Simulation summary

r²SCAN+rVV10 predicts that Pb<sub>3</sub>ZrO<sub>5</sub> (Pca2<sub>1</sub>, #29) has a unit-cell volume of 1259 Å³, a number of atoms in the cell of 72 and a volume per atom of 17.48 Å³.